## CeYCu2Si2 (No. 164)
DFT (r2SCAN) results
formation energy: -0.7 eV per atom

## NaClO4·2H2O (P-1), electrons
HSE06+SOC results
thermopower S with 1e+18 carriers/cm³ at 600 K: -511 μV K⁻¹
thermopower S with 1e+19 carriers/cm³ at 600 K: -315 μV K⁻¹
thermopower S with 1e+20 carriers/cm³ at 600 K: -137 μV K⁻¹

## C26H24CoF2N8O10 (P-1)
r2SCAN+rVV10 results
electric field gradient (EFG) Vzz at cobalt nuclei: 11.1 ×10²¹ V/m²
quadrupole asymmetry parameter for cobalt: 0.33
size of the Co NMR quadrupolar coupling CQ: 113 MHz
highest Co NQR frequency: 23.9 MHz
electric field gradient (EFG) Vzz at fluorine nuclei: 28.7 ×10²¹ V/m²
quadrupole asymmetry parameter for fluorine: 0.07

## ZnO, vacancy-assisted diffusion of substitutional F on O sites, 3+ charge state
DFT (r2SCAN) results
remark: The guest and the vacancy have formal charges of one sign, so they may repel, and be kept together only by the definition; The lowest form's or the saddle's largest moves, in the smaller cell and then in HSE06, add up to over 0.8 Å, so HSE06's value is less sure
migration barrier in the (0 0 1) plane: 1.28 eV
energy at the top of the highest solute-atom jump: 0.94 eV
upper-bound migration barrier for 3D percolation: 1.49 eV

## Mg5Au4Zn4 (I4/m)
DFT (r2SCAN) results
remark: metallic, and in good metals electrons carry most of the heat
bulk modulus divided by modulus of rigidity: 3.66
longitudinal elastic wave velocity (vl): 3.66 km/s
transverse elastic wave velocity vt: 1.64 km/s
mean sound speed: 1.85 km/s
Debye temperature: 210 K
minimum lattice thermal conductivity κ_min: 0.56 W m⁻¹ K⁻¹

## NaAgMnCl6 (C2)
r2SCAN+U+rVV10 results
splitting between the top valence band and the next same-spin band: 0.02 eV

## KScCdF6 (No. 149)
HSE06+BSE results
EB of the lowest-lying direct exciton: 2.285 eV
photon energy of the first optically allowed exciton resonance: 5.072 eV
refractive index at 589 nm including excitonic effects: 1.524

## In8GaBi2 (No. 71)
DFT (r2SCAN) results
unscreened plasma energy of the conduction electrons: 5.57 eV
smallest eigenvalue of the unscreened plasma frequency tensor: 5.33 eV
ħω of the lowest plasmon: 11.55 eV
plasmonic FOM (−Re ε/Im ε) at 633 nm: 1.5
solar absorptance αs (opaque): 18 %
daylight transmission at 10 nm thickness: 14 %

## Co3Ni2 (No. 123)
DFT (r2SCAN) results
remark: metallic, and in good metals electrons carry most of the heat
bulk modulus divided by modulus of rigidity: 2.25
longitudinal elastic wave velocity (vl): 6.18 km/s
transverse elastic wave velocity vt: 3.26 km/s
mean sound speed: 3.65 km/s
Debye temperature: 493 K
minimum lattice thermal conductivity κ_min: 1.5 W m⁻¹ K⁻¹

## AgCo(SeO3)2 (No. 33)
r2SCAN+U results
occupation n_2p per O atom: 4.9
occupied O 2p band center relative to the valence band maximum: -3.61 eV

## Ca2CuAu7 (P-4m2)
DFT (r2SCAN) results
N(EF) including spin-orbit coupling: 0.44 per eV per atom

## NaNpTeSe (R3m)
r2SCAN+rVV10 results
cohesive energy of the solid: 4.34 eV per atom
theoretical density: 6.55 g/cm3
DFT+SOC formation energy: -1.470 eV per atom

## NiCrTe4 (No. 12)
r2SCAN+rVV10 results
ħω_p: 3.06 eV
RMS Fermi velocity: 4.90 ×10⁵ m/s
figure of merit ρ0λ: 28.4 ×10⁻¹⁶ Ω m²
plasma frequency along the direction where it is lowest: 2.35 eV
largest intraband plasma frequency: 3.75 eV
ρλ product along the best axis: 19.4 ×10⁻¹⁶ Ω m²

## Ag3TaSe2S2 (No. 35), hole carriers
r2SCAN+SOC results
thermopower S with 1e+18 carriers/cm³ at 600 K: 670 μV K⁻¹
thermopower S with 1e+19 carriers/cm³ at 600 K: 473 μV K⁻¹
thermopower S with 1e+20 carriers/cm³ at 600 K: 283 μV K⁻¹
thermopower S with 1e+21 carriers/cm³ at 600 K: 118 μV K⁻¹

## rhombohedral B4C, conduction electrons
r2SCAN+SOC results
maximum power factor divided by relaxation time at 300 K: 23 ×10¹⁰ W/(m K² s)
maximum power factor divided by relaxation time at 600 K: 51 ×10¹⁰ W/(m K² s)
maximum power factor divided by relaxation time at 900 K: 67 ×10¹⁰ W/(m K² s)

## Ni3Se4O10Cl2 (No. 12)
r2SCAN+U results
effective density of states in the valence band at 300 K: 5.1e+19 cm^-3
splitting between the top valence band and the next same-spin band: 0.13 eV
energy separation between the spin-up and spin-down valence-band maxima: 0.16 eV

## La5BiTe4 (I4/mmm)
r2SCAN+rVV10 results
mean atoms-in-molecules (AIM) charge on La: 1.51 e
mean atoms-in-molecules (AIM) charge on Bi: -1.62 e
mean atoms-in-molecules (AIM) charge on Te: -1.48 e

## K2CaPbO4 (No. 10)
DFT (r2SCAN) results
average volume per atom: 16 Å³/atom

## Zr4CN3 (No. 123), (110) face, t_film = 6.9 Å
DFT (LDA) results
calculated band gap: 0.0 eV

## Ba3Pt7Al2 (No. 166)
DFT (r2SCAN) results
calculated band gap including spin-orbit coupling: 0.00 eV

## amorphous In0.09Ge0.47Te0.14S0.3
r2SCAN with HSE06's shift results
remark: a learned potential made the glass
n(1550 nm): 4.124

## La2Si2O7 (No. 1), Si_i
hybrid DFT (HSE06) results
remark: further charges may be stable
charge-state transition level (4+/2+) referenced to the VBM: 3.45 eV
charge-state transition level (4+/2+) under the CBM: 2.71 eV
charge-state transition level (2+/+) referenced to the VBM: 4.67 eV
charge-state transition level (2+/+) under the CBM: 1.49 eV
charge-state transition level (+/0) referenced to the VBM: 4.72 eV
donor ionization energy (+/0): 1.44 eV

## Al(110) on a CsHgF3(110) substrate
r2SCAN+rVV10 results
shortest film–substrate distance: 1.69 Å
interface dipole Δ: -1.14 eV

## SnC2O4 (No. 15), (20-3) face, O termination above C, from the bulk band edges
r2SCAN+rVV10 results
E_vac − E_VBM: 6.5 eV